{"compound": "AgPtF6", "space_group": "P-1", "method": "r2SCAN+rVV10", "unit-cell volume [Å³]": 105.1, "number of atoms in the cell": 8}